First-principles data

At the DFT (PBEsol) level, orthorhombic Nb2Pt2GeSi (Pmc2_1) shows a conventional cell volume of 184.3 Å³ and a number of formula units Z of 2.